First-principles data

* BaCaMnS3 in No. 62: HSE calculated direct gap E_g^dir 2.68 eV